{"formula": "Cs2AlGaS4", "sg": "C2, No. 5", "xc": "LDA", "unit cell volume (16 atoms) [Å³]": 504.7}
{"formula": "In32P31O", "sg": "P-43m, No. 215", "xc": "r2SCAN+rVV10", "unit cell volume [Å³]": 1613, "number of formula units Z": 1}